## Na2GePoO6 (P-31c)
r2SCAN shifted to the HSE06 gap results
refractive index in the long-wavelength limit: 1.94
optical permittivity ε_opt: 3.76
index of refraction at 589 nm: 2.02
long-wavelength birefringence: 0.167
birefringence at a wavelength of 589 nm: 0.211
Abbe's number: 13

## K4CeAc3S8 (R-3m)
r2SCAN+rVV10 shifted to the HSE06 gap results
refractive index in the long-wavelength limit: 1.94
optical permittivity ε_opt: 3.78
index of refraction at 589 nm: 1.99
long-wavelength birefringence: 0.081
birefringence at a wavelength of 589 nm: 0.090
Abbe's number: 31

## C16H16O7 (Fdd2)
r2SCAN+rVV10 shifted to the HSE06 gap results
refractive index in the long-wavelength limit: 1.63
optical permittivity ε_opt: 2.66
index of refraction at 589 nm: 1.65
long-wavelength birefringence: 0.075
birefringence at a wavelength of 589 nm: 0.084
Abbe's number: 54

## Cs2KScAt6 (Fm-3m)
r2SCAN+rVV10 shifted to the HSE06 gap results
refractive index in the long-wavelength limit: 1.99
optical permittivity ε_opt: 3.94
index of refraction at 589 nm: 2.09
Abbe's number: 11
photon energy at which the direct absorption coefficient reaches 1 μm⁻¹: 3.29 eV
computed blueshift of the absorption onset from the bandgap: 0.19 eV

## Tl2Cr2TeSe6 (C2/m)
r2SCAN+rVV10 shifted to the HSE06 gap results
refractive index in the long-wavelength limit: 3.89
optical permittivity ε_opt: 15.1
index of refraction at 589 nm: 4.33
long-wavelength birefringence: 0.376
birefringence at a wavelength of 589 nm: 0.942
photon energy at which the direct absorption coefficient reaches 1 μm⁻¹: 0.93 eV

## Y2ScCrS6 (P21/c)
r2SCAN shifted to the HSE06 gap results
refractive index in the long-wavelength limit: 2.75
optical permittivity ε_opt: 7.56
index of refraction at 589 nm: 3.11
long-wavelength birefringence: 0.086
birefringence at a wavelength of 589 nm: 0.222
photon energy at which the direct absorption coefficient reaches 1 μm⁻¹: 2.20 eV

## AgAu3S2 (R-3m)
r2SCAN shifted to the HSE06 gap with spin–orbit coupling results
refractive index in the long-wavelength limit: 2.85
optical permittivity ε_opt: 8.11
index of refraction at 589 nm: 3.32
long-wavelength birefringence: 0.268
birefringence at a wavelength of 589 nm: 0.473
photon energy at which the direct absorption coefficient reaches 1 μm⁻¹: 2.06 eV

## Na2Bi(CO3)(PO4) (P21/m)
r2SCAN shifted to the HSE06 gap with spin–orbit coupling results
refractive index in the long-wavelength limit: 1.72
optical permittivity ε_opt: 2.97
index of refraction at 589 nm: 1.76
long-wavelength birefringence: 0.061
birefringence at a wavelength of 589 nm: 0.061
Abbe's number: 26